When triclinic CaICl2 in P-1, No. 2 is calculated with r2SCAN+rVV10, the atomic volume is 34 Å^3/atom.

When trigonal V4Mo2Cr3 in P-3m1, No. 164 is calculated with r2SCAN meta-GGA, the absorption cross section per unit volume of a small sphere in water from 400 to 700 nm is 8.8 μm²/μm³ and the absorption cross section per unit volume of a small sphere in water from 700 to 1350 nm is 3.5 μm²/μm³.

When monoclinic La6As3Se2S in C2/m, No. 12 is calculated with r2SCAN+rVV10, the imaginary part of the dielectric constant due to interband transitions at 0.5 eV is 2.2, the imaginary part of the dielectric constant due to interband transitions at 0.75 eV is 0.67, the imaginary part of the dielectric constant due to interband transitions at 1 eV is 0.30, the imaginary part of the dielectric constant due to interband transitions at 1.25 eV is 0.21, the imaginary part of the dielectric constant due to interband transitions at 1.5 eV is 0.23 and the imaginary part of the dielectric constant due to interband transitions at 2 eV is 1.1.

When monoclinic Ca2ZnFeSi4O12 in C2, No. 5 is calculated with r2SCAN+U shifted to the HSE06 gap, the principal refractive index at 589 nm (axis inclined 34° to c) is 1.74, the b-axis refractive index at 589 nm is 1.75 and the 589 nm refractive index along an indicatrix axis inclined at 50° to a is 1.77.